With r2SCAN meta-GGA, we obtain for AgHgPS4 (Pc) a principal component of the electric field gradient at the silver site of 4.02 ×10²¹ V/m², a (V_xx − V_yy)/V_zz at the Ag site of 0.21, a principal component of the electric field gradient at the phosphorus site of -0.33 ×10²¹ V/m² and a (V_xx − V_yy)/V_zz at the P site of 0.36.
Calculations on NaAgAu2Br6 (P1) with r2SCAN+rVV10 yield a principal component of the electric field gradient at the sodium site of 0.32 ×10²¹ V/m², a (V_xx − V_yy)/V_zz at the Na site of 0.76, an unsigned quadrupole coupling constant (QCC) of Na of 0.805 MHz, a position of the highest-frequency peak in the sodium NQR spectrum of 0.440 MHz and a (V_xx − V_yy)/V_zz at the Ag site of 0.66.
Calculations on AgFeO4 (P-1) with r2SCAN+U yield a principal component of the electric field gradient at the silver site of 8.17 ×10²¹ V/m², a principal component of the electric field gradient at the iron site of 5.77 ×10²¹ V/m² and a (V_xx − V_yy)/V_zz at the Fe site of 0.47.
With r2SCAN meta-GGA, we obtain for Au10ZnIn6 (C2/m) a principal component of the electric field gradient at the zinc site of 8.25 ×10²¹ V/m², a (V_xx − V_yy)/V_zz at the Zn site of 0.75, an unsigned quadrupole coupling constant (QCC) of Zn of 24.3 MHz and a position of the highest-frequency peak in the zinc NQR spectrum of 6.71 MHz.
With r2SCAN meta-GGA, we obtain for KRh(SO4)2 (C2/m) a principal component of the electric field gradient at the potassium site of -2.32 ×10²¹ V/m², a (V_xx − V_yy)/V_zz at the K site of 0.23, an unsigned quadrupole coupling constant (QCC) of K of 3.39 MHz, a position of the highest-frequency peak in the potassium NQR spectrum of 1.71 MHz, a principal component of the electric field gradient at the rhodium site of 1.80 ×10²¹ V/m² and a (V_xx − V_yy)/V_zz at the Rh site of 0.41.
With r2SCAN+rVV10, we obtain for Ba6AsTe2Cl3 (C2/m) a principal component of the electric field gradient at the arsenic site of 2.41 ×10²¹ V/m², a (V_xx − V_yy)/V_zz at the As site of 0.01, an unsigned quadrupole coupling constant (QCC) of As of 18.1 MHz, a position of the highest-frequency peak in the arsenic NQR spectrum of 9.06 MHz, a principal component of the electric field gradient at the tellurium site of 5.05 ×10²¹ V/m² and a (V_xx − V_yy)/V_zz at the Te site of 0.03.
Calculations on LaRuSbO (P4/nmm) with r2SCAN meta-GGA yield a principal component of the electric field gradient at the lanthanum site of 7.42 ×10²¹ V/m², a (V_xx − V_yy)/V_zz at the La site of 0.00, an unsigned quadrupole coupling constant (QCC) of La of 37.0 MHz, a position of the highest-frequency peak in the lanthanum NQR spectrum of 7.92 MHz, a principal component of the electric field gradient at the ruthenium site of 3.94 ×10²¹ V/m² and a (V_xx − V_yy)/V_zz at the Ru site of 0.00.
With r2SCAN meta-GGA, we obtain for La4IrGe2 (C2/m) a principal component of the electric field gradient at the germanium site of 10.9 ×10²¹ V/m², a (V_xx − V_yy)/V_zz at the Ge site of 0.32, an unsigned quadrupole coupling constant (QCC) of Ge of 51.5 MHz and a position of the highest-frequency peak in the germanium NQR spectrum of 8.52 MHz.